DFT results

## PtAgCu2 (I-4m2)
DFT (PBEsol) results
resistivity at 300 K: 3 μΩ cm

## K2CaZrO4 (C2/m)
r2SCAN meta-GGA results
volume: 15 Å³ per atom

## RuPtAgTa (F-43m)
DFT (PBEsol) results
lowest optical phonon at the zone centre (negative if imaginary): 131.8 cm⁻¹

## Pt (Fm-3m)
DFT (PBEsol) results
elastic Debye temperature: 240.0 K
expt.: Debye temperature 230 K (moderate-temperature value)